| formula | symmetry | case | functional | remark | result |
|---|---|---|---|---|---|
| LiPrO2 | P21/c | Fe incorporated on the Li sublattice | DD-RSH-CAM | further charges may be stable; 4f levels left out | (0/−) defect level above the top of the valence band 5.78 eV; (0/−) defect level below the bottom of the conduction band 0.45 eV |
| BaSe3 | P-421m | O on Se's site, site 4e at 0.19 0.69 0.48 | r2SCAN+rVV10 with HSE06 band edges | - | (+/0) defect level above the top of the valence band 0.33 eV; (+/0) defect level below the bottom of the conduction band 1.58 eV; (0/2−) defect level above the top of the valence band 1.68 eV; (0/2−) defect level below the bottom of the conduction band 0.24 eV |
| CuMg2InS4 | I-42m | S vacancy | HSE06 | - | (2+/0) defect level above the top of the valence band 0.70 eV; (2+/0) defect level below the bottom of the conduction band 1.70 eV; (0/2−) defect level above the top of the valence band 2.39 eV; (0/2−) defect level below the bottom of the conduction band 0.01 eV |
| beta-Ga2O3 | - | C–vacancy defect pair (C_O–V_O) | r2SCAN | C_O–v_O(+6) may not be converged; the host may rearrange around C_O–v_O(+4); the host may rearrange around C_O–v_O(+6) | (6+/4+) defect level above the top of the valence band 0.53 eV |